With derived from a search for surface states (r2SCAN), we obtain for ScYO2Te [Cmcm, no. 63] a share of the crystal's semilocal gap that the face keeps of 98 %.